Hf<sub>2</sub>MoPt (P4/mmm) was studied in hybrid DFT (HSE06), where its volume of the unit cell equals 72.30 Å³ and its number of formula units Z equals 1.

Within r²SCAN+D3(BJ), Sb2Ga2SSe5 (Cm) is found to have a volume of the unit cell of 485.9 Å³ and a number of formula units Z of 2.

Sr<sub>3</sub>CaZn<sub>4</sub>O<sub>8</sub> (Pm) was studied in DFT-PBEsol, where its volume of the unit cell equals 211.1 Å³ and its number of formula units Z equals 1.

Within DFT (r2SCAN), Ba<sub>2</sub>Ca<sub>3</sub>Pt<sub>2</sub> (C2/m) is found to have a volume of the unit cell of 478.7 Å³ and a number of atoms in the cell of 14.